Computed values

Compound & Space group & Theory & Result \\
\hline
Rh$_2$Ti$_2$Zn$_3$ & C2/m, monoclinic & r²SCAN & Ti 3d PDOS at E$_F$ (states/eV/Ti atom) 0.80; Rh 4d PDOS at E$_F$ (states/eV/Rh atom) 0.15; Zn 3d PDOS at E$_F$ (states/eV/Zn atom) 0.009 \\
La2AuC2 & C2/c & r²SCAN & La 5d PDOS at E$_F$ (states/eV/La atom) 0.78; La 4f PDOS at E$_F$ (states/eV/La atom) 0.094; Au 5d PDOS at E$_F$ (states/eV/Au atom) 0.050; C 2p PDOS at E$_F$ (states/eV/C atom) 0.25 \\
MoRh6Ir2 & C2/m & r²SCAN & Mo 4d PDOS at E$_F$ (states/eV/Mo atom) 0.52; Rh 4d PDOS at E$_F$ (states/eV/Rh atom) 0.87; Ir 5d PDOS at E$_F$ (states/eV/Ir atom) 0.95 \\
Mg3PtN & Pm-3m & r²SCAN & Pt 5d PDOS at E$_F$ (states/eV/Pt atom) 0.11; N 2p PDOS at E$_F$ (states/eV/N atom) 0.31 \\
Zr4C2Te & R-3m & r²SCAN & Zr 4d PDOS at E$_F$ (states/eV/Zr atom) 0.47; C 2p PDOS at E$_F$ (states/eV/C atom) 0.085; Te 5s PDOS at E$_F$ (states/eV/Te atom) 0.007; Te 5p PDOS at E$_F$ (states/eV/Te atom) 0.17 \\
CaLa2YIr & P4/mmm & r²SCAN & Ca 3d PDOS at E$_F$ (states/eV/Ca atom) 0.69; La 5d PDOS at E$_F$ (states/eV/La atom) 1.63; La 4f PDOS at E$_F$ (states/eV/La atom) 0.16; Y 4d PDOS at E$_F$ (states/eV/Y atom) 1.28; Ir 5d PDOS at E$_F$ (states/eV/Ir atom) 0.17 \\
RhTiZn$_2$ & P2$_1$/m, monoclinic & r²SCAN & Ti 3d PDOS at E$_F$ (states/eV/Ti atom) 1.13; Rh 4d PDOS at E$_F$ (states/eV/Rh atom) 0.50; Zn 3d PDOS at E$_F$ (states/eV/Zn atom) 0.015 \\
FeNiScZr & P4mm, tetragonal & r²SCAN & Sc 3d PDOS at E$_F$ (states/eV/Sc atom) 0.39; Zr 4d PDOS at E$_F$ (states/eV/Zr atom) 0.43; Fe 3d PDOS at E$_F$ (states/eV/Fe atom) 0.62; Ni 3d PDOS at E$_F$ (states/eV/Ni atom) 0.31 \\
AuPt$_4$Zn$_5$ & P4/mmm, tetragonal & r²SCAN & Pt 5d PDOS at E$_F$ (states/eV/Pt atom) 0.17; Au 5d PDOS at E$_F$ (states/eV/Au atom) 0.086; Zn 3d PDOS at E$_F$ (states/eV/Zn atom) 0.008 \\
Ag$_2$GeS$_4$Sb & Pmn2$_1$, orthorhombic & r²SCAN & Ag 4d PDOS at E$_F$ (states/eV/Ag atom) 0.012; Ge 4s PDOS at E$_F$ (states/eV/Ge atom) 0.069; Ge 4p PDOS at E$_F$ (states/eV/Ge atom) 0.048; Sb 5s PDOS at E$_F$ (states/eV/Sb atom) 0.009; Sb 5p PDOS at E$_F$ (states/eV/Sb atom) 0.62; S 3p PDOS at E$_F$ (states/eV/S atom) 0.085 \\
Ca4In5Sn2 & P2/m & r²SCAN & Ca 3d PDOS at E$_F$ (states/eV/Ca atom) 0.41; In 5s PDOS at E$_F$ (states/eV/In atom) 0.066; In 5p PDOS at E$_F$ (states/eV/In atom) 0.48; Sn 5s PDOS at E$_F$ (states/eV/Sn atom) 0.049; Sn 5p PDOS at E$_F$ (states/eV/Sn atom) 0.37 \\
AgGaZn$_{14}$ & Amm2, orthorhombic & r²SCAN & Ag 4d PDOS at E$_F$ (states/eV/Ag atom) 0.042; Zn 3d PDOS at E$_F$ (states/eV/Zn atom) 0.005; Ga 4s PDOS at E$_F$ (states/eV/Ga atom) 0.051; Ga 4p PDOS at E$_F$ (states/eV/Ga atom) 0.35 \\
TaNb2 & I4/mmm & r²SCAN & Ta 5d PDOS at E$_F$ (states/eV/Ta atom) 1.10; Nb 4d PDOS at E$_F$ (states/eV/Nb atom) 1.12 \\
Sr3Au3Al & C2/m & r²SCAN & Sr 4d PDOS at E$_F$ (states/eV/Sr atom) 0.64; Au 5d PDOS at E$_F$ (states/eV/Au atom) 0.067; Al 3p PDOS at E$_F$ (states/eV/Al atom) 0.97 \\
AgHfPd & I4mm, tetragonal & r²SCAN & Hf 5d PDOS at E$_F$ (states/eV/Hf atom) 0.57; Pd 4d PDOS at E$_F$ (states/eV/Pd atom) 0.11; Ag 4d PDOS at E$_F$ (states/eV/Ag atom) 0.027 \\
Au$_{11}$GaLa & C2/m, monoclinic & r²SCAN & La 5d PDOS at E$_F$ (states/eV/La atom) 0.66; La 4f PDOS at E$_F$ (states/eV/La atom) 0.087; Au 5d PDOS at E$_F$ (states/eV/Au atom) 0.079; Ga 4s PDOS at E$_F$ (states/eV/Ga atom) 0.088; Ga 4p PDOS at E$_F$ (states/eV/Ga atom) 0.38 \\
BaF$_{11}$Pd$_2$ & I4/mcm, tetragonal & r²SCAN & Ba 5d PDOS at E$_F$ (states/eV/Ba atom) 0.022; Pd 4d PDOS at E$_F$ (states/eV/Pd atom) 1.91; F 2p PDOS at E$_F$ (states/eV/F atom) 0.58 \\
AgCuTiZn & F$\bar{4}$3m, cubic & r²SCAN & Ti 3d PDOS at E$_F$ (states/eV/Ti atom) 1.22; Cu 3d PDOS at E$_F$ (states/eV/Cu atom) 0.12; Ag 4d PDOS at E$_F$ (states/eV/Ag atom) 0.061; Zn 3d PDOS at E$_F$ (states/eV/Zn atom) 0.009 \\
ordered Ta$_{1.5}$Nb$_{1.5}$Sn & Pmm2, orthorhombic & r²SCAN & Ta 5d PDOS at E$_F$ (states/eV/Ta atom) 1.27; Nb 4d PDOS at E$_F$ (states/eV/Nb atom) 1.34; Sn 5s PDOS at E$_F$ (states/eV/Sn atom) 0.027; Sn 5p PDOS at E$_F$ (states/eV/Sn atom) 0.24 \\
ordered LaIn$_{0.75}$Ga$_{0.25}$ & Pmm2, orthorhombic & r²SCAN & La 5d PDOS at E$_F$ (states/eV/La atom) 0.70; La 4f PDOS at E$_F$ (states/eV/La atom) 0.054; In 5s PDOS at E$_F$ (states/eV/In atom) 0.010; In 5p PDOS at E$_F$ (states/eV/In atom) 0.33; Ga 4s PDOS at E$_F$ (states/eV/Ga atom) 0.009; Ga 4p PDOS at E$_F$ (states/eV/Ga atom) 0.31 \\
Cs3Ag2Br7 & I4/mmm & r2SCAN+rVV10 & Ag 4d PDOS at E$_F$ (states/eV/Ag atom) 0.30; Br 4p PDOS at E$_F$ (states/eV/Br atom) 0.23 \\
CaCu6As4 & I4/mmm & r²SCAN & Ca 3d PDOS at E$_F$ (states/eV/Ca atom) 0.14; Cu 3d PDOS at E$_F$ (states/eV/Cu atom) 0.17; As 4s PDOS at E$_F$ (states/eV/As atom) 0.026; As 4p PDOS at E$_F$ (states/eV/As atom) 0.44 \\
Mg3AgZn8 & R3m & r²SCAN & Ag 4d PDOS at E$_F$ (states/eV/Ag atom) 0.038; Zn 3d PDOS at E$_F$ (states/eV/Zn atom) 0.006 \\
Au$_8$MgPd$_2$ & Immm, orthorhombic & r²SCAN & Pd 4d PDOS at E$_F$ (states/eV/Pd atom) 0.35; Au 5d PDOS at E$_F$ (states/eV/Au atom) 0.095 \\
B$_{10}$NiY$_2$ & Pbam, orthorhombic & r²SCAN & Y 4d PDOS at E$_F$ (states/eV/Y atom) 0.31; Ni 3d PDOS at E$_F$ (states/eV/Ni atom) 0.39; B 2p PDOS at E$_F$ (states/eV/B atom) 0.091 \\
YHf2Cu4Si4 & Immm & r²SCAN & Y 4d PDOS at E$_F$ (states/eV/Y atom) 0.69; Hf 5d PDOS at E$_F$ (states/eV/Hf atom) 0.92; Cu 3d PDOS at E$_F$ (states/eV/Cu atom) 0.097; Si 3p PDOS at E$_F$ (states/eV/Si atom) 0.16 \\
Al$_2$AuFeIr$_2$Ti$_2$ & P$\bar{4}$m2, tetragonal & r²SCAN & Ti 3d PDOS at E$_F$ (states/eV/Ti atom) 0.53; Fe 3d PDOS at E$_F$ (states/eV/Fe atom) 0.62; Ir 5d PDOS at E$_F$ (states/eV/Ir atom) 0.45; Au 5d PDOS at E$_F$ (states/eV/Au atom) 0.18; Al 3p PDOS at E$_F$ (states/eV/Al atom) 0.26 \\
Ir$_2$Pt$_3$V$_3$ & Immm, orthorhombic & r²SCAN & V 3d PDOS at E$_F$ (states/eV/V atom) 1.04; Ir 5d PDOS at E$_F$ (states/eV/Ir atom) 0.33; Pt 5d PDOS at E$_F$ (states/eV/Pt atom) 0.26 \\
K$_4$(O$_2$)$_3$ (potassium sesquioxide) & Cc, monoclinic & r²SCAN & O 2p PDOS at E$_F$ (states/eV/O atom) 0.68 \\
BaGa$_2$Sn$_2$ & I4/mmm, tetragonal & r²SCAN & Ba 5d PDOS at E$_F$ (states/eV/Ba atom) 0.24; Ga 4s PDOS at E$_F$ (states/eV/Ga atom) 0.052; Ga 4p PDOS at E$_F$ (states/eV/Ga atom) 0.19; Sn 5s PDOS at E$_F$ (states/eV/Sn atom) 0.064; Sn 5p PDOS at E$_F$ (states/eV/Sn atom) 0.34 \\
Cr$_2$Pt$_9$Ru & P4/mmm, tetragonal & r²SCAN & Cr 3d PDOS at E$_F$ (states/eV/Cr atom) 1.49; Ru 4d PDOS at E$_F$ (states/eV/Ru atom) 1.51; Pt 5d PDOS at E$_F$ (states/eV/Pt atom) 1.05 \\
Pd$_4$PtZn$_5$ & P4/mmm, tetragonal & r²SCAN & Pd 4d PDOS at E$_F$ (states/eV/Pd atom) 0.11; Pt 5d PDOS at E$_F$ (states/eV/Pt atom) 0.13; Zn 3d PDOS at E$_F$ (states/eV/Zn atom) 0.007 \\